Calculated properties

1. Ca2SnTe3 (Immm): r2SCAN+rVV10 shifted to the HSE06 gap theoretical onset above band gap 0.07 eV, onset of direct absorption at 10 per μm 1.64 eV, efficiency of an ideal solar cell 0.5 μm thick by direct absorption 28.6 %
2. rhombohedral Ba₃P₂S₈ (R3̄m, #166): r2SCAN+rVV10 shifted to the HSE06 gap theoretical onset above band gap 0.49 eV, onset of direct absorption at 10 per μm 4.02 eV, direct absorption at 589 nm 0.00 per μm, efficiency of an ideal solar cell 0.5 μm thick by direct absorption 3.0 %
3. Cs3Sn2GeBr9 (P-3m1): r2SCAN+rVV10 shifted to the HSE06 gap theoretical onset above band gap 0.04 eV, onset of direct absorption at 10 per μm 1.88 eV, direct absorption at 589 nm 14 per μm, efficiency of an ideal solar cell 0.5 μm thick by direct absorption 23.6 %
4. monoclinic Na₂Mn₂PdO₆ (C2/m, #12): r2SCAN+U shifted to the HSE06 gap theoretical onset above band gap 0.13 eV, onset of direct absorption at 10 per μm 2.91 eV, direct absorption at 589 nm 0.00 per μm, efficiency of an ideal solar cell 0.5 μm thick by direct absorption 8.3 %
5. triclinic Y₂Te₃ (P1̄, #2): r2SCAN+rVV10 shifted to the HSE06 gap theoretical onset above band gap 0.74 eV, onset of direct absorption at 10 per μm 2.36 eV, direct absorption at 589 nm 0.72 per μm, efficiency of an ideal solar cell 0.5 μm thick by direct absorption 11.8 %
6. monoclinic Ga₂Se₅ (C2/m, #12): r2SCAN+rVV10 shifted to the HSE06 gap theoretical onset above band gap 0.54 eV, onset of direct absorption at 10 per μm 2.58 eV, direct absorption at 589 nm 0.00 per μm, efficiency of an ideal solar cell 0.5 μm thick by direct absorption 11.9 %
7. monoclinic Y₃BiS₆ (P2₁/m, #11): r2SCAN shifted to the HSE06 gap + spin-orbit coupling theoretical onset above band gap 0.06 eV, onset of direct absorption at 10 per μm 2.54 eV, direct absorption at 589 nm 0.00 per μm, efficiency of an ideal solar cell 0.5 μm thick by direct absorption 18.9 %
8. monoclinic Rb₃OsO₄(OH)₂ (P2₁/m, #11): r2SCAN shifted to the HSE06 gap theoretical onset above band gap 0.01 eV, onset of direct absorption at 10 per μm 3.94 eV, direct absorption at 589 nm 0.00 per μm, efficiency of an ideal solar cell 0.5 μm thick by direct absorption 8.4 %
9. orthorhombic LiBiZnO₄ (Imma, #74): r2SCAN shifted to the HSE06 gap theoretical onset above band gap 1.22 eV, onset of direct absorption at 10 per μm 3.70 eV, direct absorption at 589 nm 0.039 per μm, efficiency of an ideal solar cell 0.5 μm thick by direct absorption 5.0 %
10. monoclinic TlCuHgS₂ (P2/c, #13): r2SCAN+rVV10 shifted to the HSE06 gap theoretical onset above band gap 0.77 eV, onset of direct absorption at 10 per μm 2.21 eV, direct absorption at 589 nm 3.2 per μm, efficiency of an ideal solar cell 0.5 μm thick by direct absorption 12.1 %
11. SnTe2 (I-42d): r2SCAN shifted to the HSE06 gap + spin-orbit coupling theoretical onset above band gap 0.56 eV, onset of direct absorption at 10 per μm 1.70 eV, direct absorption at 589 nm 31 per μm, efficiency of an ideal solar cell 0.5 μm thick by direct absorption 16.7 %
12. triclinic Ba₂SmMoO₆ (P1̄, #2): r2SCAN+U shifted to the HSE06 gap (remark: 4f levels left out) theoretical onset above band gap 1.82 eV, onset of direct absorption at 10 per μm 3.12 eV, direct absorption at 589 nm 0.48 per μm, efficiency of an ideal solar cell 0.5 μm thick by direct absorption 11.6 %
13. monoclinic CsAgYBr₆ (C2, #5): r2SCAN+rVV10 shifted to the HSE06 gap theoretical onset above band gap 0.09 eV, onset of direct absorption at 10 per μm 1.30 eV, efficiency of an ideal solar cell 0.5 μm thick by direct absorption 19.9 %
14. monoclinic Tl₅At₂F₃ (C2/m, #12): r2SCAN shifted to the HSE06 gap + spin-orbit coupling theoretical onset above band gap 0.55 eV, onset of direct absorption at 10 per μm 2.29 eV, direct absorption at 589 nm 0.58 per μm, efficiency of an ideal solar cell 0.5 μm thick by direct absorption 14.3 %
15. tetragonal MgHgCd₂S₄ (I4̄2m, #121): r2SCAN+rVV10 shifted to the HSE06 gap theoretical onset above band gap 0.03 eV, onset of direct absorption at 10 per μm 3.32 eV, direct absorption at 589 nm 0.00 per μm, efficiency of an ideal solar cell 0.5 μm thick by direct absorption 17.2 %
16. monoclinic Cs₃LaNp₂Se₆ (C2/m, #12): r2SCAN+rVV10 shifted to the HSE06 gap theoretical onset above band gap 0.21 eV, onset of direct absorption at 10 per μm 2.37 eV, direct absorption at 589 nm 6.1 per μm, efficiency of an ideal solar cell 0.5 μm thick by direct absorption 22.2 %